Computed values

Calculations on MoSiC₂ in R3m with MACE-MPA-0 (machine-learned potential) yield a conventional cell volume (hexagonal axes, Z = 3) of 140.1 Å³. With GGA-PBEsol, we obtain for Ba₃ZrTiRuO₉ in Amm2 a unit cell volume (Z = 2) of 395.4 Å³ and a volume per atom of 13.18 Å³.